CrLi2SiO4 (P-42c) by r2SCAN+U => unit cell volume 158.2 Å³, number of formula units Z 2
AuCs2Cl (R3m) by DFT-PBEsol => unit cell volume (hexagonal axes) 509.1 Å³, number of formula units Z 3, volume per atom 42.42 Å³
NiAgBaP2 (I-4m2) by DFT-PBEsol => volume of the conventional unit cell 195.2 Å³, number of atoms in the cell 10, volume per atom 19.52 Å³
Ta4Al4NdCa7O24 (P1) by r2SCAN+U => unit-cell volume 447.2 Å³, number of atoms in the cell 40
ScVAs2 (R-3m) by PET-OMat-S (machine-learned potential) => unit cell volume (hexagonal axes) 218.1 Å³, number of atoms in the cell 12
Zn3CdSeTe3 (Amm2) by PBEsol+D3(BJ) => volume of the unit cell (16 atoms) 431.1 Å³, volume per atom 26.95 Å³
rutile SnO2 (P42/mnm) by rigid-ion Morse (force field) => cell volume (Z = 2) 71.80 Å³
FeSi-type OsSi (P213) by r2SCANh => unit cell volume (Z = 4) 106.6 Å³, volume per atom 13.33 Å³
La5Se4Br (R-3m) by r2SCAN+rVV10 => conventional cell volume (hexagonal axes, Z = 3) 845.7 Å³
ZnPd4 (R-3m) by DFT-r2SCAN => unit cell volume (hexagonal axes, Z = 3) 220.1 Å³
Hf5Si3N (P63/mcm) by r2SCAN+rVV10 => volume of the conventional unit cell (Z = 2) 288.9 Å³
VNa3Te4 (P-43m) by PET-OMAD-S (machine-learned potential) => unit cell volume (8 atoms) 422.0 Å³
InMg2BiO6 (R3) by DFT-r2SCAN => volume of the conventional unit cell (hexagonal axes, 30 atoms) 352.8 Å³, volume per atom 11.76 Å³
AgBSe2 (I-42d) by OFR2 => conventional cell volume (16 atoms) 301.7 Å³
Li8Ca2AsP3 (Pm) by DFT-PBEsol => cell volume 234.2 Å³, number of formula units Z 1
Zn5Si (P-62m) by DFT-PBEsol => unit cell volume 87.56 Å³, number of atoms in the cell 6
Cr2Ni2Ge2O9 (P-3c1) by DFT-HSE06 => cell volume 284.7 Å³, number of formula units Z 2
RuO2 (P42/mnm) by MACE-MPA-0 (machine-learned potential) => conventional cell volume 65.83 Å³, number of atoms in the cell 6
AlNiCo (P3m1) by DFT-PBEsol => unit cell volume 70.67 Å³, number of atoms in the cell 6, volume per atom 11.78 Å³
Al4GeO8 (C2/m) by DFT-PBEsol => cell volume V 259.2 Å³, number of atoms in the cell 26, volume per atom 9.971 Å³
ZnLaGe (I-4m2) by DFT-r2SCAN => unit cell volume (12 atoms) 277.4 Å³
Ni3Al5Co4Ta2Ti2 (Cm) by EAM (force field) => unit-cell volume 457.8 Å³, number of atoms in the cell 32
ZnPtEr (Pnma) by DFT-r2SCAN => conventional cell volume 226.0 Å³, number of atoms in the cell 12, volume per atom 18.83 Å³
Ta3NiSe (P4/mmm) by r2SCAN+rVV10 => conventional cell volume 340.4 Å³, number of formula units Z 4, volume per atom 17.02 Å³
RbBrF6 (R-3m) by r2SCAN+D3(BJ)-ATM => volume of the unit cell (hexagonal axes, Z = 3) 388.0 Å³
Al2Mo5V (P-4m2) by DFT-PBEsol => unit cell volume (Z = 1) 117.1 Å³
CoFe3 (Cmmm) by MEAM (force field) => unit cell volume (Z = 2) 92.52 Å³
Al2GaInB2Sb6 (Cm) by DFT-PBEsol => volume of the unit cell 624.7 Å³, number of formula units Z 2
ZnIr2Se4 (Fd-3m) by r2SCAN+rVV10 => unit-cell volume (Z = 8) 1143 Å³, volume per atom 20.41 Å³
GaCu3Ti (Cmcm) by DFT-r2SCAN => unit cell volume (Z = 4) 258.8 Å³, volume per atom 12.94 Å³
ZnGdCsTe3 (Cmcm) by DFT-r2SCAN => volume of the unit cell 897.6 Å³, number of atoms in the cell 24
SnPt2Rh (P4/mmm) by PET-OMat-S (machine-learned potential) => conventional cell volume (Z = 1) 65.02 Å³